DFT results

BaCoSe₂O₈ [R-3], 120° spin spiral | HSE06 | largest atomic spin magnetic moment 2.728 μB | total energy relative to the calculation initialised with parallel magnetic moments 1.367 meV per Co atom